Computed values

| Formula | Space group | System | Theory | Remark | Formation energy in the +2 charge state with the Fermi level at the valence band maximum [eV] | Formation energy in the +1 charge state with the Fermi level at the valence band maximum [eV] | Formation energy in the 0 charge state with the Fermi level at the valence band maximum [eV] |
|---|---|---|---|---|---|---|---|
| monoclinic CuLiCO3 | #14 | Pm replacing Cu (PmCu), in the growth that favours it most | r2SCAN with HSE06 band edges | further charges may be stable | 3.21 | 4.45 | 5.76 |